Crystal & Space group & Functional & Theoretical SOC-corrected minimum direct gap [eV] \\
\hline
Ba6PoSe5 & C2/m & r2SCAN+rVV10 & 1.86 \\